When SrAgW2O8 [P-1] is calculated with r2SCAN, the mean Ag spin magnetic moment including the spin polarization it induces is 0.75 μ_B. When tetragonal O$_6$RuSbZn [P4$_2$nm] is calculated with r2SCAN, the mean Ru spin magnetic moment including the spin polarization it induces is 3 μ_B. When ZnMnO3 [Pnma] is calculated with r²SCAN+U, the mean Mn spin magnetic moment including the spin polarization it induces is 3 μ_B. When monoclinic FFeMoO$_4$ [C2/c] is calculated with r2SCAN, the mean Fe spin magnetic moment including the spin polarization it induces is 4.89 μ_B. When monoclinic F$_5$NiSr [C2/c] is calculated with r²SCAN+U, the mean Ni spin magnetic moment including the spin polarization it induces is 1 μ_B. When V3CrMn2 [P4/mmm] is calculated with r2SCAN, the mean Cr spin magnetic moment including the spin polarization it induces is 1.89 μ_B and the mean Mn spin magnetic moment including the spin polarization it induces is 2.25 μ_B. When rhombohedral B$_2$GeNiO$_6$ [R$\bar{3}$] is calculated with r²SCAN+U, the mean Ni spin magnetic moment including the spin polarization it induces is 2 μ_B. We ran r2SCAN on trigonal Ba$_3$O$_8$ScTi$_2$ [P$\bar{3}$m1] and found that its mean Sc spin magnetic moment including the spin polarization it induces is 0.31 μ_B and its mean Ti spin magnetic moment including the spin polarization it induces is 0.32 μ_B. We ran r2SCAN on hexagonal Pd$_3$Pt [P$\bar{6}$m2] and found that its mean Pt spin magnetic moment including the spin polarization it induces is 0.36 μ_B. When orthorhombic AlO$_5$Ti$_2$ [Cmcm] is calculated with r²SCAN+U, the mean Ti spin magnetic moment including the spin polarization it induces is 0.50 μ_B. When olivine FePO4 [Pnma] is calculated with r²SCAN+U, the mean Fe spin magnetic moment including the spin polarization it induces is 5 μ_B. When rhombohedral La$_6$O$_{12}$Rh [R$\bar{3}$] is calculated with r2SCAN, the mean Rh spin magnetic moment including the spin polarization it induces is 3 μ_B.